Computed values

r2SCAN with HSE06 band edges predicts that a Mn atom occupying an Al lattice site in Rh2O3(II)-type Al2O3 (remark: further charges may be stable) has a unpaired electrons (charge +1) of 3, a unpaired electrons (charge 0) of 4 and a unpaired electrons (charge -1) of 5.

r²SCAN predicts that GaMnCuSe3 [Cm] (remark: without LO-TO splitting) has a highest zone-center phonon frequency of 261 cm⁻¹.

r2SCAN+rVV10 predicts that PbNaBr2Cl [Cmcm] has an electron density of states mass of 0.73 m_e, an effective density of conduction states at 300 K of 1.6e+19 per cm³, a distance to the next conduction band of 0.87 eV, a hole mass of 3.1 m_e, a hole density of states mass of 7.5 m_e and an effective density of valence states at 300 K of 5.1e+20 per cm³.

phonons alone in PBEsol, with the spins held in order, at 300 K gives Au2Pd3Mn3 [Cmmm] a phonon-limited mean free path of electrons at 300 K of 37.4 nm and a phonon-limited resistivity at 300 K of 11.34 μΩ cm.

r2SCAN+rVV10 shifted to the HSE06 gap gives CeYH2Br4 [P-6m2] an onset of direct absorption at 1 per μm of 3.96 eV, a computed onset above band gap of 0.02 eV, an onset of direct absorption at 10 per μm of 3.97 eV, a direct absorption at 589 nm of 0.00 per μm and an efficiency of an ideal solar cell 0.5 μm thick by direct absorption of 0.0 %.

r2SCAN+U gives Mg6CrVO8 [P4/mmm] a density of 4.09 g/cm³.

r2SCAN + spin-orbit coupling gives ordered Na1.5Li0.5BeF4 [P2_1/c] a valence spin splitting of 0.00 meV, a valence spin splitting coefficient α of 0.00 eV Å, a conduction spin splitting of 0.00 meV and a conduction spin splitting coefficient α of 0.00 eV Å.

r²SCAN predicts that IrNaTe2 [P-3m1] (remark: without LO-TO splitting) has a highest zone-center phonon frequency of 182 cm⁻¹.

HSE predicts that CuTiGe [P4/nmm] (same cell size and shape as ZrCuGe) has a computed band gap of 0.0 eV.

r²SCAN gives Al6CuNi5 [Cmmm] a reflectance (450 nm) of 51 %, a reflectance (550 nm) of 43 %, a reflectance (633 nm) of 29 % and a reflectance (650 nm) of 29 %.

r2SCAN+rVV10 gives AcTeBr [Pnma] an electron density of states mass of 0.45 m_e, an effective density of conduction states at 300 K of 7.6e+18 per cm³, a distance to the next conduction band of 0.92 eV, a hole mass of 0.75 m_e, a hole density of states mass of 0.92 m_e and an effective density of valence states at 300 K of 2.2e+19 per cm³.

r²SCAN predicts that Mg3Ag6In2 [C2/m] has a mean Bader basin volume (Mg) of 6.5 Å³, a mean Bader basin volume (Ag) of 24.0 Å³ and a mean Bader basin volume (In) of 23.6 Å³.

GGA-PBEsol predicts that ordered Sn0.4Si0.2Ge0.4 [R3m] (at 6 GPa) has a lowest optical phonon at the zone centre (negative if imaginary) of 19.41 cm⁻¹.

r²SCAN predicts that Y2AsSe [R-3m] has a formation energy of -2.0 eV per atom.

r2SCAN+rVV10 predicts that trigonal Ta2C (0001) grown on cubic ErAuSn (110) (remark: this method failed a lab check: work of separation) has a work of separation of 3.50 J/m².

r²SCAN predicts that MgNa3HP2O8 [P-1] has an energy above hull of 0.0 meV/atom, a cohesive energy of 4.88 eV/atom and a density of 2.92 g/cm³.

HSE predicts that C16H20CuN14 [P-1] has a computed least direct gap of 3.78 eV.

r²SCAN predicts that Ga4BAs5 [I-4m2] (same cell size and shape as Ga4BP5) has a mean distance to the nearest neighbour of 2.268 Å and a mean distance from the As site to its 4 nearest neighbours of 2.289 Å.

r²SCAN predicts that farringtonite Mg3P2O8 has a specific heat at 300 K of 0.804 J/(g K).

r2SCAN+rVV10 predicts that Ga2SeS [P2/m] has a density of 4.44 g/cm³, an energy above competing phases of 27 meV/atom and a cohesive energy of 3.66 eV/atom.

r²SCAN gives Pd2La2GeSb [P-6m2] a resistivity times mean free path along worst axis of 104 ×10⁻¹⁶ Ω m².

SG4 gives ordered Zn0.25Hg0.75Te [P-43m] a formation energy of -0.2 eV per atom.

r²SCAN predicts that In2Pd3S2 [R-3m] (remark: metallic, and in good metals electrons carry most of the heat) has an electronic thermal conductivity by Wiedemann Franz at 300 K of 12 W/(m K), a bulk over shear modulus of 3.00, a longitudinal sound speed of 3.84 km/s, a transverse sound speed of 1.84 km/s, a mean sound speed of 2.07 km/s, a Debye temperature of 232 K and a minimum lattice thermal conductivity of 0.59 W/(m K).

GGA-PBEsol gives Sc3MgZr4VTc15 [P3m1] a volume of 16 Å³ per atom.